Simulation summary

BEEF-vdW run on hexagonal TiHfP in P-62m finished: volume of the unit cell (Z = 3) = 144.4 Å³